DFT results

Hf6 Rh4 Ti1 Zr1 (I4mm) was studied in PBEsol, where its volume of the conventional unit cell (24 atoms) equals 427.9 Å³ and its volume per atom equals 17.83 Å³. Mg2 Ru5 Sn3 (R3̄m) was studied in r2SCAN, where its unit cell volume (hexagonal axes, Z = 3) equals 471.3 Å³. Within WC, As1 In8 P1 Sb6 (Imm2) is found to have a cell volume V of 1060 Å³ and a number of atoms in the cell of 32. Within r²SCAN+U, As1 Cu7 La8 O24 (Pm3̄m) is found to have a unit cell volume of 459.6 Å³, a number of atoms in the cell of 40 and a volume per atom of 11.49 Å³. N3 Tc1 Th2 (Immm) was studied in r2SCAN, where its volume of the unit cell equals 179.0 Å³ and its number of formula units Z equals 2. Within rVV10, Cd1 F1 O2 Sb1 (P2₁/m) is found to have a unit-cell volume of 160.3 Å³, a number of atoms in the cell of 10 and a volume per atom of 16.03 Å³. Within PET-MAD-S 1.6 (machine-learned potential), Al1 In1 O4 Zn1 (R3m) is found to have a conventional cell volume (hexagonal axes, Z = 3) of 249.1 Å³. Within PET-MAD-S 1.6 (machine-learned potential), Cu3 Ga1 Pd4 (Fmmm) is found to have a unit cell volume (32 atoms) of 429.9 Å³ and a volume per atom of 13.44 Å³.